{"formula": "CsBa3Ca12Nb16O48", "sg": "Fm-3", "xc": "r2SCAN", "bulk modulus [GPa]": 185}
{"formula": "Mg4In5", "sg": "I4/mmm", "xc": "r2SCAN", "electrons per atom (filled shells, In 5s)": 1.4, "band centre from the Fermi level (filled shells, In 5s) [eV]": -5.14, "electrons per atom (filled shells, In 5p)": 2.4, "band centre from the Fermi level (filled shells, In 5p) [eV]": -3.31}
{"formula": "AgNiF3", "sg": "Pnma", "xc": "r²SCAN+U", "highest phonon frequency [cm-1]": 514, "mean phonon frequency [cm-1]": 225, "Debye temperature of the mean phonon frequency [K]": 431, "widest phonon gap [cm-1]": 11, "zero point energy [meV/atom]": 41.8, "isochoric specific heat at 298 K [J/(g K)]": 0.495}
{"formula": "MoPt2Si3", "sg": "Pmc21", "xc": "r2SCAN", "shear modulus [GPa]": 103, "Young's modulus [GPa]": 265, "Poisson ratio": 0.29, "density [g/cm³]": 10.7, "hydrostatic bulk modulus [GPa]": 208, "universal anisotropy index": 0.39}
{"formula": "amorphous Ti0.9Zn0.1O1.9 on GaN", "xc": "r²SCAN with hybrid band edges", "remark": "a learned potential made the glass", "hole barrier [eV]": 0.75}
{"formula": "a-In0.54Zn0.39Ga0.07Ox", "xc": "r²SCAN+rVV10", "remark": "a learned potential made the glass", "density [g/cm³]": 6.347, "Young's modulus [GPa]": 100.466, "mean coordination of the cations": 4.961, "mean bond length [Å]": 2.085, "formation energy [eV/atom]": -1.705}
{"formula": "HfV2Fe9", "sg": "R-3m", "xc": "r2SCAN", "net moment [μB per atom]": 1.34}
{"formula": "LaRhO3(110) with an AgScO2(0001) overlayer", "xc": "r²SCAN+rVV10", "work of separation [J/m²]": 2.09, "shortest distance across [Å]": 2.14, "interface dipole [eV]": -1.62}
{"formula": "SrCaCo", "sg": "C2/m", "xc": "r²SCAN+rVV10", "states at the Fermi level [per eV per atom]": 0.55}
{"formula": "LaIr2Al5", "sg": "Immm", "xc": "r2SCAN", "reflectance (450 nm) [%]": 52, "reflectance (550 nm) [%]": 51, "reflectance (633 nm) [%]": 55, "reflectance (650 nm) [%]": 57}
{"formula": "Y2FeGe4", "sg": "Amm2", "xc": "r2SCAN", "electrons per atom (filled shells, Y 4d)": 2.1, "band centre from the Fermi level (filled shells, Y 4d) [eV]": -2.70, "electrons per atom (filled shells, Fe 3d)": 6.9, "band centre from the Fermi level (filled shells, Fe 3d) [eV]": -2.50, "electrons per atom (filled shells, Ge 4s)": 1.4, "band centre from the Fermi level (filled shells, Ge 4s) [eV]": -8.79}
{"formula": "YAuS2", "sg": "R-3m", "case": "S vacancy, in the growth that favours it most", "xc": "r²SCAN+rVV10 with HSE06 band edges", "formation energy with Fermi level at valence band top (charge +2) [eV]": 1.31, "formation energy with Fermi level at valence band top (charge 0) [eV]": 2.31}
{"formula": "Te4Sb3AsBr4", "sg": "Cm", "xc": "HSE06+D3(BJ)", "calculated smallest direct gap [eV]": 1.035, "hole mass (harmonic mean over directions) [m_e]": 0.919, "shear modulus (Hill average) [GPa]": 13.13, "Young's modulus (Hill average) [GPa]": 33.51, "Poisson's ratio (Hill average)": 0.276}
{"formula": "MnF3", "sg": "P42/mnm", "xc": "r²SCAN+U", "Neel temperature [K]": 129, "mean field temperature [K]": 201, "Curie Weiss temperature [K]": 159, "magnon bandwidth [meV]": 48, "fastest magnon speed [km/s]": 2.9, "slowest magnon speed [km/s]": 1.6, "lab value": "MnF3 (C2/c): Néel temperature 47 K (magnetic susceptibility maximum), Curie-Weiss temperature 8 K (Curie-Weiss fit 90 to 290 K, magnetic susceptibility)"}
{"formula": "La4GePSe2", "sg": "P2/m", "xc": "r²SCAN+rVV10", "states at the Fermi level [per eV per atom]": 0.27}
{"formula": "SrCaZnP2", "sg": "Cmc21", "case": "T = 600 K", "xc": "r2SCAN", "lattice thermal conductivity within one 100 nm grain (a) [W/(m K)]": 1.8, "lattice thermal conductivity within one 100 nm grain (b) [W/(m K)]": 0.54, "lattice thermal conductivity within one 100 nm grain (c) [W/(m K)]": 0.85}
{"formula": "GaN–Ga0.6Al0.4O1.5 interface", "xc": "dielectric-dependent PBE0", "remark": "a learned potential made the glass", "calculated insulator gap [eV]": 5.383}
{"formula": "double perovskite La2CoPtO6", "xc": "HSE06", "calculated least direct gap [eV]": 3.31, "calculated band gap with spin-orbit coupling [eV]": 3.24}
{"formula": "LaHg2", "sg": "P6/mmm", "xc": "r2SCAN", "colour CIELAB (L*)": 81, "colour CIELAB (a*)": 2, "colour CIELAB (b*)": 14, "colour CIELAB (C*)": 14}
{"formula": "Bi2Fe2O5", "sg": "I4/mmm", "xc": "r²SCAN+U+rVV10", "energy of formation [eV per atom]": -1.24}
{"formula": "Ag2HfSeO6", "sg": "Fm-3m", "xc": "TASK", "mean electron mass [electron masses]": 0.46}
{"formula": "Pb2GeSbS5", "sg": "Cmc21", "xc": "r²SCAN+rVV10", "field gradient Vzz (Ge) [×10²¹ V/m²]": -5.36, "field gradient's asymmetry (Ge)": 0.24, "quadrupole coupling size (Ge) [MHz]": 25.4, "highest NQR line (Ge) [MHz]": 4.21, "field gradient Vzz (Sb) [×10²¹ V/m²]": -15.1, "field gradient's asymmetry (Sb)": 0.56}
{"formula": "Co3NiPt4", "sg": "P4/mmm", "xc": "r2SCAN", "energy of formation [eV per atom]": -0.14}
{"formula": "BaY2ZnO5", "sg": "Pnma", "xc": "the Bethe-Salpeter equation for an X-ray absorption spectrum (on r²SCAN's bands)", "remark": "at one of O's 3 sites", "cross-section at the first peak of the O K edge by the Bethe-Salpeter equation [Mb]": 1.45}
{"formula": "Cu3NiCl8", "sg": "C2/m", "xc": "r²SCAN+U+rVV10", "electron mass (along b) [m_e]": 1.2, "electron mass (at 14° from a) [m_e]": 32}
{"formula": "BaPd2Sn2", "sg": "C2/m", "case": "+0.8% strain applied along the [100] axis", "xc": "optB88-vdW", "density of states within about 0.2 eV of the Fermi level [states/eV per atom]": 0.544}
{"formula": "ordered Mg0.6Zn0.4O", "sg": "I4/mmm", "case": "6 GPa", "xc": "evGW0@r²SCAN", "calculated smallest direct gap [eV]": 6.062}
{"formula": "Ti3MoAl2", "sg": "P-3m1", "xc": "r²SCAN+SOC", "energy of formation [eV per atom]": -0.43}
{"formula": "AlTe", "sg": "P63/mmc", "case": "n-type conduction", "xc": "HSE06 + SOC", "Seebeck coefficient at 600 K (doping 1e+18 per cm³) [μV/K]": -639, "Seebeck coefficient at 600 K (doping 1e+19 per cm³) [μV/K]": -441, "Seebeck coefficient at 600 K (doping 1e+20 per cm³) [μV/K]": -246, "Seebeck coefficient at 600 K (doping 1e+21 per cm³) [μV/K]": -81}
{"formula": "TaTi3C2N2", "sg": "P3m1", "xc": "PET-OMAD-S (machine-learned potential)", "lowest optical phonon at the zone centre (negative if imaginary) [cm⁻¹]": 103.6}
{"formula": "Cd2As3I", "sg": "C2/c", "xc": "HSE06 + SOC", "undoped conductivity over relaxation time (best conducting, 900 K) [×10¹⁸ per Ω m s]": 0.0017, "undoped conductivity over relaxation time (second, 900 K) [×10¹⁸ per Ω m s]": 0.0012, "undoped conductivity over relaxation time (third, 900 K) [×10¹⁸ per Ω m s]": 0.00081}
{"formula": "Th5Ge4As", "sg": "I4/m", "xc": "r2SCAN", "mean Bader basin volume (Th) [Å³]": 24.6, "mean Bader basin volume (Ge) [Å³]": 31.8, "mean Bader basin volume (As) [Å³]": 31.2}